{"compound": "Co₆LaSi₄", "space_group": "P6̄m2", "method": "r2SCAN meta-GGA", "energy above the hull (EAH) [meV/atom]": 44, "cohesive energy [eV per atom]": 5.07, "DOS at the Fermi level [per eV per atom]": 0.39, "unrenormalised electronic heat capacity coefficient [mJ/(mol K²)]": 10.1, "ρ_calc [g/cc]": 7.23}